DFT results

When δ-Al3Pd2 (space group P-3m1) is calculated with EAM (force field), the conventional cell volume is 88.52 Å³, the number of formula units Z is 1 and the volume per atom is 17.70 Å³. We ran DFT (r2SCAN) on Cd5S3Se2 (space group Cm) and found that its volume of the unit cell (20 atoms) is 535.6 Å³. When Ca3Si2B12 (space group Cmmm) is calculated with DFT (r2SCAN), the volume of the unit cell (Z = 2) is 398.5 Å³ and the volume per atom is 11.72 Å³. We ran DFT (r2SCAN) on HfZrO4 (space group P-4m2) and found that its unit cell volume (6 atoms) is 66.66 Å³. When ZrTi3Co4Sb4 (space group P-43m) is calculated with PET-OMat-S (machine-learned potential), the volume of the unit cell is 210.5 Å³ and the number of atoms in the cell is 12. We ran DFT (r2SCAN) on VNi2Ge (space group P2_1/m) and found that its unit cell volume is 96.12 Å³ and its number of formula units Z is 2. We ran DFT-PBEsol on Ni2InSn (space group Fm-3m) and found that its volume of the conventional unit cell (16 atoms) is 241.5 Å³. We ran hybrid DFT (HSE06) on CuZr2As3 (space group P-4m2) and found that its unit-cell volume is 110.0 Å³ and its number of formula units Z is 1. We ran PBE+D3(BJ) on Hf3ZrS5Se3 (space group Cm) and found that its cell volume V is 546.6 Å³ and its number of formula units Z is 2. We ran PET-MAD-S 1.6 (machine-learned potential) on La3AgAu3Sn4 (space group Cm) and found that its cell volume (Z = 2) is 553.6 Å³ and its volume per atom is 25.16 Å³. We ran DFT (r2SCAN) on UAu2Si2 (space group I4/mmm) and found that its volume of the unit cell (10 atoms) is 187.2 Å³. When rock-salt CaSe (space group Fm-3m) is calculated with PET-OMat-S (machine-learned potential), the unit cell volume (Z = 4) is 212.6 Å³.